[HSE06] hexagonal lanthanum oxide, interstitial copper diffusion, q=+1: E_m in the (0 0 1) plane = 0.30 eV
[HSE06] gallium arsenide (GaAs), diffusion of gallium-site germanium via gallium vacancies, q=-2: migration barrier for 3D percolation = 2.37 eV, highest TS energy among impurity hops = 2.37 eV
[r2SCAN on a learned potential's paths] BiScS3 (R3c), S migration by the vacancy mechanism, charge: -2, path: the easiest: migration barrier = 0.48 eV
[HSE06] ordered ferroelectric Hf0.5Zr0.5O2, interstitial indium diffusion, q=+3 (remark: r2SCAN's barrier changed by +0.40 eV from the smaller supercell to the larger, so it may not be converged in the cell's size; r2SCAN's value in the smaller cell, where this and the later corrections are taken, differs from the larger cell's by 0.41 eV; this method missed its lab check): activation energy for migration along [1 0 0] = 2.29 eV